Calculated properties

When YMg2Ga [Cmcm] is calculated with DFT-r2SCAN, the unit cell volume (Z = 4) is 388.3 Å³.
We ran PET-OMAD-S+D3(BJ) (machine-learned potential) on WS$_{2}$ [P6$_{3}$/mmc] and found that its volume of the unit cell (Z = 2) is 99.16 Å³.
We ran DFT-r2SCAN on YHf3N3 [R3m] and found that its conventional cell volume (hexagonal axes) is 293.4 Å³ and its number of atoms in the cell is 21.
We ran r²SCAN+U+rVV10 on CuFe(CO3)2 [P-1] and found that its conventional cell volume is 94.60 Å³, its number of formula units Z is 1 and its volume per atom is 9.460 Å³.
We ran DFT-r2SCAN on Sr$_{5}$N$_{2}$Se$_{2}$ [C2/m] and found that its unit cell volume is 478.4 Å³, its number of formula units Z is 2 and its volume per atom is 26.58 Å³.
When CdZnO$_{2}$ [P3m1] is calculated with SevenNet-l3i5 (machine-learned potential), the cell volume V (16 atoms) is 234.6 Å³.
We ran r²SCAN+D3(BJ) on N [C2/c] and found that its unit cell volume is 156.7 Å³, its number of atoms in the cell is 8 and its volume per atom is 19.58 Å³.
When Pt$_{4}$Ag [R$\bar{3}$m] is calculated with PET-MAD-S 1.6 (machine-learned potential), the conventional cell volume (hexagonal axes) is 235.1 Å³ and the number of formula units Z is 3.
We ran PET-OMAD-S (machine-learned potential) on alpha-Ta and found that its unit-cell volume (2 atoms) is 35.33 Å³ and its volume per atom is 17.66 Å³.
We ran DFT-r2SCAN on La$_{2}$MgRh$_{4}$Ge$_{3}$ [P$\bar{4}$m2] and found that its unit-cell volume is 188.4 Å³, its number of atoms in the cell is 10 and its volume per atom is 18.84 Å³.
When NaCa$_{2}$TiO$_{4}$ [C2/c] is calculated with DFT-r2SCAN, the conventional cell volume is 393.0 Å³ and the number of formula units Z is 4.
We ran r²SCAN+U on NiPd$_{2}$O$_{5}$ [P$\bar{1}$] and found that its unit cell volume is 874.4 Å³ and its number of atoms in the cell is 80.
We ran DFT-PBE on ErIrSn [P$\bar{6}$2m] and found that its cell volume V is 188.9 Å³ and its number of formula units Z is 3.
When Zn$_{2}$InGaAs$_{2}$S$_{2}$ [Pm] is calculated with DFT-r2SCAN, the unit cell volume (8 atoms) is 180.2 Å³ and the volume per atom is 22.52 Å³.
We ran r²SCAN+U on Cu$_{4}$FeAl$_{3}$O$_{8}$ [P2/m] and found that its cell volume is 165.0 Å³ and its number of formula units Z is 1.
We ran DFT (LDA) on OsBC [P-6m2] and found that its conventional cell volume (3 atoms) is 27.08 Å³ and its volume per atom is 9.027 Å³.
We ran DFT-PBEsol on β-Mn-type Mo$_{3}$Al$_{2}$C and found that its unit-cell volume is 317.3 Å³ and its number of atoms in the cell is 24.
When LaSc$_{3}$Se$_{6}$ [P2$_{1}$/m] is calculated with DFT-r2SCAN, the volume of the unit cell (Z = 2) is 485.6 Å³.
We ran r²SCAN+rVV10 on GeBi$_{3}$InTe$_{7}$ [P3m1] and found that its conventional cell volume is 393.0 Å³ and its number of formula units Z is 1.
We ran DFT (LDA) on Cs$_{2}$CdSe$_{2}$O$_{6}$ [R$\bar{3}$m] and found that its volume of the conventional unit cell (hexagonal axes, 33 atoms) is 577.8 Å³.
We ran PET-OMat-S (machine-learned potential) on Mn$_{4}$Al$_{3}$ [I4/mmm] and found that its unit cell volume (14 atoms) is 168.5 Å³ and its volume per atom is 12.04 Å³.
When CoNi$_{5}$Si$_{6}$ [Pmm2] is calculated with GFN1-xTB (tight binding) (remark: doubtful: it relaxed to a cell whose proportions differ from the given one's by over 8%), the unit cell volume is 155.4 Å³ and the number of atoms in the cell is 12.
When Ga$_{5}$PAs$_{4}$ [R3m] is calculated with PET-OMat-S (machine-learned potential), the cell volume V (hexagonal axes, 30 atoms) is 696.3 Å³.
When WCu$_{4}$ [R$\bar{3}$m] is calculated with AM05, the cell volume V (hexagonal axes, Z = 3) is 188.4 Å³ and the volume per atom is 12.56 Å³.